Simulation summary

TiV2Pd [Ama2] was studied in r2SCAN, where its energy above hull equals 53 meV/atom, its cohesive energy equals 4.77 eV/atom, its states at Fermi level equals 0.84 per eV per atom, its unenhanced Sommerfeld coefficient equals 7.92 mJ/(mol K²) and its density equals 7.26 g/cm³.
Within r2SCAN, Mg6AuZn2 [P-3m1] is found to have an energy above hull of 92 meV/atom, a cohesive energy of 2.00 eV/atom, a states at Fermi level of 0.28 per eV per atom, an unenhanced Sommerfeld coefficient of 6.03 mJ/(mol K²), a density of 4.61 g/cm³ and a formation energy with spin-orbit coupling of -0.158 eV/atom.
Within PBEsol+DMFT, Co7In [Fm-3m] (pressurized to 7.5 GPa) is found to have an electronic heat capacity coefficient γ of 89.04 mJ/(mol K²).
Within r2SCAN, Ni3Pt12Cu [P4/mmm] is found to have an energy above hull of 12 meV/atom, a cohesive energy of 5.48 eV/atom, a states at Fermi level of 1.15 per eV per atom, an unenhanced Sommerfeld coefficient of 43.4 mJ/(mol K²), a density of 18.71 g/cm³ and a formation energy with spin-orbit coupling of -0.088 eV/atom.
LiB2C5N [Pnma] was studied in r2SCAN+rVV10, harmonic, at constant volume, where its harmonic heat capacity at 298 K by r2SCAN equals 93.6 J/(mol K).
Within r2SCAN, harmonic, Sr8Ca15ZnSb16 [Cm] is found to have a zero-point energy by r2SCAN of 22.4 meV per atom and a vibrational entropy at 298 K by r2SCAN of 1672 J/(mol K).
Zr2CuC [Cmcm] was studied in r2SCAN, where its energy above hull equals 46 meV/atom, its cohesive energy equals 6.30 eV/atom, its states at Fermi level equals 0.60 per eV per atom, its unenhanced Sommerfeld coefficient equals 5.68 mJ/(mol K²) and its density equals 6.88 g/cm³.
Hf2CoRu5B2 [P4/mbm] was studied in r2SCAN, where its energy above hull equals 0.0 meV/atom, its cohesive energy equals 6.70 eV/atom, its states at Fermi level equals 0.40 per eV per atom, its unenhanced Sommerfeld coefficient equals 9.5 mJ/(mol K²), its density equals 12.01 g/cm³ and its formation energy with spin-orbit coupling equals -0.566 eV/atom.